{"formula": "orthorhombic BaAu2Ga5", "sg": "Immm", "xc": "r2SCAN meta-GGA", "bare intraband plasma frequency ħω_p [eV]": 4.75, "minimum Drude plasma frequency over polarization directions [eV]": 4.25, "energy of the lowest plasmon mode [eV]": 12.70, "−Re(ε)/Im(ε) at a wavelength of 633 nm": 0.28, "solar absorptance α_s (opaque) [%]": 33, "daylight transmittance of a 10 nm film [%]": 16}
{"formula": "orthorhombic Mg6IrAg5", "sg": "Immm", "xc": "r2SCAN meta-GGA", "bare intraband plasma frequency ħω_p [eV]": 5.92, "minimum Drude plasma frequency over polarization directions [eV]": 5.41, "energy of the lowest plasmon mode [eV]": 8.99, "−Re(ε)/Im(ε) at a wavelength of 633 nm": 0.99, "solar absorptance α_s (opaque) [%]": 22, "daylight transmittance of a 10 nm film [%]": 27}
{"formula": "tetragonal IrPt4", "sg": "I4/m", "xc": "r2SCAN meta-GGA", "bare intraband plasma frequency ħω_p [eV]": 5.77, "−Re(ε)/Im(ε) at a wavelength of 633 nm": 1.1, "solar absorptance α_s (opaque) [%]": 19, "daylight transmittance of a 10 nm film [%]": 14, "energy width ΔE of the hyperbolic window [eV]": 0.00, "average interband contribution to Im(ε) in the 800–2500 nm range": 104}
{"formula": "VCrFeGe", "sg": "F-43m", "xc": "r2SCAN meta-GGA", "bare intraband plasma frequency ħω_p [eV]": 2.73, "energy of the lowest plasmon mode [eV]": 9.14, "solar absorptance α_s (opaque) [%]": 45, "daylight transmittance of a 10 nm film [%]": 10, "average interband contribution to Im(ε) in the 800–2500 nm range": 21}
{"formula": "TaNb6Sn", "sg": "Pm-3", "xc": "r2SCAN meta-GGA", "bare intraband plasma frequency ħω_p [eV]": 2.75, "energy of the lowest plasmon mode [eV]": 20.26, "−Re(ε)/Im(ε) at a wavelength of 633 nm": 0.15, "solar absorptance α_s (opaque) [%]": 34, "daylight transmittance of a 10 nm film [%]": 17, "average interband contribution to Im(ε) in the 800–2500 nm range": 73}
{"formula": "Tb5Tl3", "sg": "P63/mcm", "xc": "r2SCAN meta-GGA", "bare intraband plasma frequency ħω_p [eV]": 1.76, "minimum Drude plasma frequency over polarization directions [eV]": 1.55, "energy of the lowest plasmon mode [eV]": 12.60, "solar absorptance α_s (opaque) [%]": 49, "daylight transmittance of a 10 nm film [%]": 29, "energy width ΔE of the hyperbolic window [eV]": 0.00}
{"formula": "La2CoGe", "sg": "P21/m", "xc": "r2SCAN meta-GGA", "bare intraband plasma frequency ħω_p [eV]": 2.14, "minimum Drude plasma frequency over polarization directions [eV]": 1.44, "energy of the lowest plasmon mode [eV]": 12.39, "solar absorptance α_s (opaque) [%]": 50, "daylight transmittance of a 10 nm film [%]": 28, "energy width ΔE of the hyperbolic window [eV]": 0.00}
{"formula": "PdIn", "sg": "Cmcm", "xc": "r2SCAN meta-GGA", "bare intraband plasma frequency ħω_p [eV]": 6.94, "minimum Drude plasma frequency over polarization directions [eV]": 6.51, "energy of the lowest plasmon mode [eV]": 11.26, "−Re(ε)/Im(ε) at a wavelength of 633 nm": 1.6, "solar absorptance α_s (opaque) [%]": 28, "daylight transmittance of a 10 nm film [%]": 48}
{"formula": "orthorhombic La3Ag4Ga4", "sg": "Immm", "xc": "r2SCAN meta-GGA", "bare intraband plasma frequency ħω_p [eV]": 3.74, "minimum Drude plasma frequency over polarization directions [eV]": 2.93, "energy of the lowest plasmon mode [eV]": 11.84, "−Re(ε)/Im(ε) at a wavelength of 633 nm": 0.15, "solar absorptance α_s (opaque) [%]": 41, "daylight transmittance of a 10 nm film [%]": 35}
{"formula": "cubic Hf6Rh7Ga16", "sg": "Fm-3m", "xc": "r2SCAN meta-GGA", "bare intraband plasma frequency ħω_p [eV]": 2.57, "energy of the lowest plasmon mode [eV]": 17.57, "solar absorptance α_s (opaque) [%]": 47, "daylight transmittance of a 10 nm film [%]": 20, "average interband contribution to Im(ε) in the 800–2500 nm range": 28}
{"formula": "monoclinic RuAl4", "sg": "Cm", "xc": "r2SCAN meta-GGA", "bare intraband plasma frequency ħω_p [eV]": 2.93, "minimum Drude plasma frequency over polarization directions [eV]": 2.69, "energy of the lowest plasmon mode [eV]": 18.54, "solar absorptance α_s (opaque) [%]": 47, "daylight transmittance of a 10 nm film [%]": 21, "energy width ΔE of the hyperbolic window [eV]": 0.00}
{"formula": "tetragonal Ca2MgPd3Sn4", "sg": "P-4m2", "xc": "r2SCAN meta-GGA", "bare intraband plasma frequency ħω_p [eV]": 5.19, "minimum Drude plasma frequency over polarization directions [eV]": 4.53, "energy of the lowest plasmon mode [eV]": 12.60, "−Re(ε)/Im(ε) at a wavelength of 633 nm": 1.2, "solar absorptance α_s (opaque) [%]": 35, "daylight transmittance of a 10 nm film [%]": 52}